Computed values

ScPSe3S in P-1, missing scandium atom
functional: r2SCAN+rVV10 with HSE06 band edges
zero-phonon line energy E_ZPL for capture of an electron by the defect with charge 0: 1.18 eV
dFC (electron capture, initial charge state 0): 0.58 eV
Eem (radiative e⁻ capture, initial charge 0): 0.60 eV
luminescence band width at room temperature for capture of an electron by the defect with charge 0: 0.42 eV

GeSiSe3 in C2/m, germanium-on-silicon antisite
functional: r2SCAN+rVV10 with HSE06 band edges
ZPL (h⁺ capture at q = -2): 0.80 eV
crossing-point barrier for nonradiative multiphonon hole capture by the center in charge state -2: 0.09 eV

TmOI in P4/nmm, I vacancy
functional: r2SCAN+rVV10 with HSE06 band edges
ZPL (h⁺ capture at q = 0): 3.26 eV
dFC (hole capture, initial charge state 0): 0.67 eV
mean phonon energy ħω for hole capture at q = 0: 41 meV
lower-bound estimate of the Huang–Rhys parameter S for hole trapping in charge state 0: 16.3
crossing-point barrier for nonradiative multiphonon hole capture by the center in charge state 0: 2.48 eV
vertical emission energy for radiative hole capture by the 0 state: 2.58 eV

ZnInGaO4 (IGZO) in R3m, platinum at an interstitial site
functional: r2SCAN with HSE06 band edges
remark: further charges may be stable
zero-phonon line energy E_ZPL for capture of an electron by the defect with charge +4: 1.72 eV

Sr2VN3 in C2/c, Ni on V's site
functional: r2SCAN with HSE06 band edges
remark: further charges may be stable
ZPL (h⁺ capture at q = -2): 1.57 eV
dFC (hole capture, initial charge state -2): 0.44 eV
mean phonon energy ħω for hole capture at q = -2: 55 meV
lower-bound estimate of the Huang–Rhys parameter S for hole trapping in charge state -2: 8.0
crossing-point barrier for nonradiative multiphonon hole capture by the center in charge state -2: 0.71 eV
vertical emission energy for radiative hole capture by the -2 state: 1.12 eV

BaCu2Se2 in Pnma, interstitial H
functional: r2SCAN with HSE06 band edges
ZPL (h⁺ capture at q = -1): 0.86 eV
dFC (hole capture, initial charge state -1): 0.30 eV
crossing-point barrier for nonradiative multiphonon hole capture by the center in charge state -1: 0.26 eV
vertical emission energy for radiative hole capture by the -1 state: 0.56 eV

MgZnS2 in Pmc2_1, lithium substitutional on zinc
functional: r2SCAN with HSE06 band edges
zero-phonon line energy E_ZPL for capture of an electron by the defect with charge 0: 3.10 eV
dFC (electron capture, initial charge state 0): 0.64 eV
avg. phonon energy (e⁻ capture at q = 0): 32 meV
lower limit of the Huang-Rhys parameter for electron capture at q = 0: 19.9
classical barrier for nonradiative electron capture in the 0 charge state: 2.36 eV
Eem (radiative e⁻ capture, initial charge 0): 2.46 eV

1T-hafnium(IV) sulfide, vanadium substitutional on hafnium
functional: r2SCAN+rVV10 with HSE06 band edges
zero-phonon line energy E_ZPL for capture of an electron by the defect with charge 0: 1.19 eV
dFC (electron capture, initial charge state 0): 0.43 eV
avg. phonon energy (e⁻ capture at q = 0): 33 meV
lower limit of the Huang-Rhys parameter for electron capture at q = 0: 13.1
classical barrier for nonradiative electron capture in the 0 charge state: 0.34 eV
Eem (radiative e⁻ capture, initial charge 0): 0.76 eV